First-principles data

Sc2TiRh5B2 in P4/mbm was studied in DFT (r2SCAN), where its Sc-site V_zz equals 1.23 ×10²¹ V/m², its η_Q(Sc) equals 0.88, its abs(C_Q) for Sc equals 6.56 MHz, its highest nuclear quadrupole resonance frequency of scandium equals 1.29 MHz, its Ti-site V_zz equals -0.52 ×10²¹ V/m² and its η_Q(Ti) equals 0.00.
LaRuIn in Pnma was studied in DFT (r2SCAN), where its La-site V_zz equals 3.28 ×10²¹ V/m², its η_Q(La) equals 0.36, its abs(C_Q) for La equals 16.3 MHz, its highest nuclear quadrupole resonance frequency of lanthanum equals 3.45 MHz, its Ru-site V_zz equals -8.74 ×10²¹ V/m² and its η_Q(Ru) equals 0.01.
La2InGa2 in Cmmm was studied in DFT (r2SCAN), where its La-site V_zz equals 9.09 ×10²¹ V/m², its η_Q(La) equals 0.49, its abs(C_Q) for La equals 45.3 MHz, its highest nuclear quadrupole resonance frequency of lanthanum equals 9.46 MHz, its In-site V_zz equals 5.26 ×10²¹ V/m² and its η_Q(In) equals 0.22.
Ca4AsAt5 in C2/m was studied in r²SCAN+rVV10, where its As-site V_zz equals -0.91 ×10²¹ V/m², its η_Q(As) equals 0.22, its abs(C_Q) for As equals 6.83 MHz and its highest nuclear quadrupole resonance frequency of arsenic equals 3.44 MHz.
Within DFT (r2SCAN), Li2TlInS4 in I-4 is found to have a Tl-site V_zz of -0.92 ×10²¹ V/m², a η_Q(Tl) of 0.00, an In-site V_zz of 0.29 ×10²¹ V/m², a η_Q(In) of 0.00, an abs(C_Q) for In of 5.44 MHz and a highest nuclear quadrupole resonance frequency of indium of 0.906 MHz.
YPd4Zn3 in R-3m was studied in DFT (r2SCAN), where its Y-site V_zz equals -3.82 ×10²¹ V/m² and its η_Q(Y) equals 0.00.
Be3(PO4)2 in C2/c was studied in DFT (r2SCAN), where its P-site V_zz equals 2.57 ×10²¹ V/m² and its η_Q(P) equals 0.43.
Within DFT (r2SCAN), Cu6AuGe2 in Immm is found to have a Ge-site V_zz of 7.78 ×10²¹ V/m², a η_Q(Ge) of 0.29, an abs(C_Q) for Ge of 36.9 MHz and a highest nuclear quadrupole resonance frequency of germanium of 6.10 MHz.
Within DFT (r2SCAN), Nb2Pd3Pt4 in C2/m is found to have a Nb-site V_zz of 3.16 ×10²¹ V/m², a η_Q(Nb) of 0.90, an abs(C_Q) for Nb of 24.5 MHz and a highest nuclear quadrupole resonance frequency of niobium of 3.79 MHz.
Within DFT (r2SCAN), Ti3Nb3Au2 in R32 is found to have a Ti-site V_zz of 0.82 ×10²¹ V/m², a η_Q(Ti) of 0.41, an abs(C_Q) for Ti of 4.90 MHz, a highest nuclear quadrupole resonance frequency of titanium of 1.03 MHz, a Nb-site V_zz of 12.0 ×10²¹ V/m² and a η_Q(Nb) of 0.04.
Cu2C5NH4SBr in Pc was studied in DFT (r2SCAN), where its N-site V_zz equals -6.06 ×10²¹ V/m², its η_Q(N) equals 0.06, its abs(C_Q) for N equals 3.00 MHz, its highest nuclear quadrupole resonance frequency of nitrogen equals 2.29 MHz, its S-site V_zz equals 17.0 ×10²¹ V/m² and its η_Q(S) equals 0.39.
Within DFT (r2SCAN), Sm2Cu2In in P4/mbm is found to have a Cu-site V_zz of 5.27 ×10²¹ V/m², a η_Q(Cu) of 0.45, an abs(C_Q) for Cu of 28.0 MHz, a highest nuclear quadrupole resonance frequency of copper of 14.5 MHz, an In-site V_zz of 9.65 ×10²¹ V/m² and a η_Q(In) of 0.00.
TlMnSe2 in R-3m was studied in DFT (r2SCAN), where its Tl-site V_zz equals -8.97 ×10²¹ V/m², its η_Q(Tl) equals 0.00, its Mn-site V_zz equals 0.65 ×10²¹ V/m², its η_Q(Mn) equals 0.00, its abs(C_Q) for Mn equals 5.20 MHz and its highest nuclear quadrupole resonance frequency of manganese equals 1.56 MHz.
Within r²SCAN+rVV10, RaHI in P4/nmm is found to have an I-site V_zz of 0.88 ×10²¹ V/m², a η_Q(I) of 0.00, an abs(C_Q) for I of 14.6 MHz and a highest nuclear quadrupole resonance frequency of iodine of 4.38 MHz.
Within r²SCAN+U+rVV10, CuPdCl4 in C2/m is found to have a Cu-site V_zz of -9.87 ×10²¹ V/m², a η_Q(Cu) of 0.08, an abs(C_Q) for Cu of 52.5 MHz and a highest nuclear quadrupole resonance frequency of copper of 26.3 MHz.
Cs8SI3Cl3 in R-3m was studied in r²SCAN+rVV10, where its S-site V_zz equals -0.111 ×10²¹ V/m², its η_Q(S) equals 0.00, its abs(C_Q) for S equals 0.187 MHz, its highest nuclear quadrupole resonance frequency of sulfur equals 0.093 MHz, its I-site V_zz equals -4.07 ×10²¹ V/m² and its η_Q(I) equals 0.06.
Within DFT (r2SCAN), SrPd4Ge in C2/m is found to have a Sr-site V_zz of -3.08 ×10²¹ V/m², a η_Q(Sr) of 0.01, an abs(C_Q) for Sr of 22.7 MHz, a highest nuclear quadrupole resonance frequency of strontium of 3.78 MHz, a Ge-site V_zz of -4.79 ×10²¹ V/m² and a η_Q(Ge) of 0.53.
Y2Ni4RuGe3 in P-4m2 was studied in DFT (r2SCAN), where its Y-site V_zz equals -1.93 ×10²¹ V/m², its η_Q(Y) equals 0.39, its Ru-site V_zz equals -4.35 ×10²¹ V/m², its η_Q(Ru) equals 0.00, its abs(C_Q) for Ru equals 48.4 MHz and its highest nuclear quadrupole resonance frequency of ruthenium equals 14.5 MHz.
Within r²SCAN+rVV10, YZrBi in P4/nmm is found to have an Y-site V_zz of -4.47 ×10²¹ V/m², a η_Q(Y) of 0.00, a Zr-site V_zz of 3.15 ×10²¹ V/m², a η_Q(Zr) of 0.00, an abs(C_Q) for Zr of 13.4 MHz and a highest nuclear quadrupole resonance frequency of zirconium of 4.02 MHz.
Within DFT (r2SCAN), La2Co9Al in Cmmm is found to have a La-site V_zz of 10.3 ×10²¹ V/m², a η_Q(La) of 0.83, an abs(C_Q) for La of 51.3 MHz, a highest nuclear quadrupole resonance frequency of lanthanum of 10.2 MHz, an Al-site V_zz of -2.21 ×10²¹ V/m² and a η_Q(Al) of 0.27.
Mg14ZrCu in P-6m2 was studied in DFT (r2SCAN), where its Zr-site V_zz equals 2.12 ×10²¹ V/m², its η_Q(Zr) equals 0.00, its abs(C_Q) for Zr equals 9.01 MHz, its highest nuclear quadrupole resonance frequency of zirconium equals 2.70 MHz, its Cu-site V_zz equals 0.93 ×10²¹ V/m² and its η_Q(Cu) equals 0.00.
Within DFT (r2SCAN), PdPtAg4 in Pmmm is found to have a Pd-site V_zz of -0.91 ×10²¹ V/m², an abs(C_Q) for Pd of 14.6 MHz and a highest nuclear quadrupole resonance frequency of palladium of 4.32 MHz.
Sc3Ga4Al2 in C2/m was studied in DFT (r2SCAN), where its Al-site V_zz equals 2.09 ×10²¹ V/m², its η_Q(Al) equals 0.12, its abs(C_Q) for Al equals 7.40 MHz and its highest nuclear quadrupole resonance frequency of aluminum equals 2.21 MHz.
Within r²SCAN+rVV10, ZrI5 in P-1 is found to have a Zr-site V_zz of -6.95 ×10²¹ V/m², a η_Q(Zr) of 0.97, an abs(C_Q) for Zr of 29.6 MHz and a highest nuclear quadrupole resonance frequency of zirconium of 7.85 MHz.
Within DFT (r2SCAN), Ti2FeNiRh2Al2 in P-4m2 is found to have a Ti-site V_zz of -0.63 ×10²¹ V/m², a η_Q(Ti) of 1, an abs(C_Q) for Ti of 3.77 MHz, a highest nuclear quadrupole resonance frequency of titanium of 0.721 MHz, a Fe-site V_zz of 0.45 ×10²¹ V/m² and a η_Q(Fe) of 0.00.
Within DFT (r2SCAN), ZrNiZn11 in C2/m is found to have a Zr-site V_zz of -2.61 ×10²¹ V/m², a η_Q(Zr) of 0.09, an abs(C_Q) for Zr of 11.1 MHz, a highest nuclear quadrupole resonance frequency of zirconium of 3.33 MHz, a Ni-site V_zz of 1.43 ×10²¹ V/m² and a η_Q(Ni) of 0.08.
Within r²SCAN+U, SrInPuCl6 in P-31c is found to have a Sr-site V_zz of 2.47 ×10²¹ V/m², a η_Q(Sr) of 0.10, an abs(C_Q) for Sr of 18.2 MHz, a highest nuclear quadrupole resonance frequency of strontium of 3.04 MHz, an In-site V_zz of 0.66 ×10²¹ V/m² and a η_Q(In) of 0.49.
Within DFT (r2SCAN), CeCuOTe in P21/m is found to have a Cu-site V_zz of 0.41 ×10²¹ V/m², a η_Q(Cu) of 0.59, an abs(C_Q) for Cu of 2.20 MHz, a highest nuclear quadrupole resonance frequency of copper of 1.16 MHz, an O-site V_zz of -0.35 ×10²¹ V/m² and a η_Q(O) of 0.40.
Within r²SCAN+rVV10, KTlZrBr6 in P-31c is found to have a K-site V_zz of 0.73 ×10²¹ V/m², a η_Q(K) of 0.00, an abs(C_Q) for K of 1.06 MHz, a highest nuclear quadrupole resonance frequency of potassium of 0.532 MHz, a Tl-site V_zz of 5.71 ×10²¹ V/m² and a η_Q(Tl) of 0.00.
Within r²SCAN+rVV10, Tl2MnZr2Se6 in C2/m is found to have a Tl-site V_zz of -8.52 ×10²¹ V/m², a η_Q(Tl) of 0.28, a Mn-site V_zz of -0.58 ×10²¹ V/m², a η_Q(Mn) of 0.14, an abs(C_Q) for Mn of 4.61 MHz and a highest nuclear quadrupole resonance frequency of manganese of 1.38 MHz.
Within DFT (r2SCAN), NaAlSi3O8 in Pc is found to have a Na-site V_zz of 1.90 ×10²¹ V/m², a η_Q(Na) of 0.96, an abs(C_Q) for Na of 4.77 MHz, a highest nuclear quadrupole resonance frequency of sodium of 2.73 MHz, an Al-site V_zz of 0.27 ×10²¹ V/m² and a η_Q(Al) of 0.58.
Within r²SCAN+U, Ce7TcBr12 in R-3 is found to have a Tc-site V_zz of -0.16 ×10²¹ V/m², a η_Q(Tc) of 0.23, an abs(C_Q) for Tc of 0.488 MHz and a highest nuclear quadrupole resonance frequency of technetium of 0.081 MHz.